We ran PBEsol on Y2Ni2O5 in P42/m, No. 84 and found that its formation energy from the elements is -2.42 eV per atom.
We ran r2SCAN on AlB2N3 in I-4m2 (at 3 GPa) and found that its atomic volume is 7.2 A^3/atom.